DFT results

With r2SCAN, we obtain for BiZrIrO6 (P-31c) a nearest neighbours (Ir–O) of 1.97 Å, a nearest neighbours (Zr–O) of 2.10 Å and a nearest neighbours (Bi–O) of 2.36 Å.
With r2SCAN, we obtain for MnPdPtGa (I-4m2) a resistivity times mean free path along worst axis of 39.8 ×10⁻¹⁶ Ω m².
With r²SCAN+rVV10, we obtain for TlPH2Se2 (C2/m) a computed least direct gap with spin-orbit coupling of 1.96 eV.
Calculations on AlB2-type CaGa2 (P6/mmm) with r2SCAN yield a reflectance (450 nm) of 32 %, a reflectance (550 nm) of 54 %, a reflectance (633 nm) of 55 % and a reflectance (650 nm) of 54 %.
Calculations on a random mixed crystal of Cu₀.₅Mg₀.₅WO₄ (P2/c, monoclinic) with HSE06 yield a computed band gap of 3.22 eV.
Calculations on a C substitutional on As in As4 Ca3 Ge2 (P2₁/c, monoclinic) (crystallographic site 4e at (0.03, 0.69, 0.22), synthesis conditions most favoring the defect) with r²SCAN with HSE06 band edges yield a formation energy with Fermi level at valence band top (charge 0) of 2.94 eV and a formation energy with Fermi level at valence band top (charge -1) of 2.96 eV.
Calculations on ordered K₀.₅Rb₀.₅IBr₀.₅Cl₀.₅ (P1, triclinic) with r2SCAN yield an energy of formation of -1.50 eV/atom.
With r2SCAN, we obtain for YSc3Ni4 (R-3m) a reflectance (450 nm) of 40 %, a reflectance (550 nm) of 39 %, a reflectance (633 nm) of 44 % and a reflectance (650 nm) of 47 %.